First-principles data

Crystal, Symmetry, Functional, Result
Ca2O6SbY, Pc, r²SCAN, volume of the conventional unit cell (Z = 2) 260.6 Å³
O3PtZn, Cmmm, r²SCAN, volume of the conventional unit cell 223.1 Å³; number of formula units Z 4
BiCuLi2S4, I-42m, r²SCAN, volume of the conventional unit cell (Z = 2) 343.3 Å³
Hg2STe, Cm, GGA-PBEsol, volume of the conventional unit cell 953.7 Å³; number of atoms in the cell 32; volume per atom 29.80 Å³
Ge3Sn4, P-3m1, GGA-PBEsol, volume of the conventional unit cell (7 atoms) 169.6 Å³
Co3MnNi3, P6_3/m, r²SCAN, volume of the conventional unit cell 153.4 Å³; number of formula units Z 2; volume per atom 10.96 Å³
AsSb2Se4, R-3m, r2SCAN+rVV10, "volume of the conventional unit cell (hexagonal axes, 21 atoms) 535.8 Å³"
ordered ZnS0.2Te0.8, I-4, PET-MAD-S 1.6 (machine-learned potential), volume of the conventional unit cell (20 atoms) 529.7 Å³
F6PdSn, R-3, GGA-PBE, volume of the conventional unit cell (hexagonal axes) 373.7 Å³; number of formula units Z 3
CsLaNaO6Ru, F-43m, SCAN+rVV10, volume of the conventional unit cell (40 atoms) 616.4 Å³; volume per atom 15.41 Å³
Ta3S4, P-3m1, r²SCAN, volume of the conventional unit cell (7 atoms) 121.5 Å³; volume per atom 17.35 Å³
FeNa3O4Rb2, Ibam, PBE+U, volume of the conventional unit cell (40 atoms) 751.6 Å³
Li3Sc(BO3)2, P21/c, r²SCAN, volume of the conventional unit cell (24 atoms) 229.9 Å³; volume per atom 9.580 Å³
IrO48Si15Zn16, P1, r²SCAN, volume of the conventional unit cell 894.4 Å³; number of formula units Z 1; volume per atom 11.18 Å³
AlCo5O8, R-3m, r2SCAN+U, volume of the conventional unit cell (hexagonal axes) 397.3 Å³; number of atoms in the cell 42
NaSbSn, P6_3mc, optB88-vdW, volume of the conventional unit cell 198.7 Å³; number of atoms in the cell 6